Computed values

Q: What does PET-MAD-S 1.6+D3(BJ) (machine-learned potential) give for CGe (space group P3m1)?
A: The average volume per atom is 11.8 Å3/atom.